Computed values

## BaCo3Pb2 in P6/mmm
PET-OMat-S (machine-learned potential) results
unit-cell volume (6 atoms): 126.3 Å³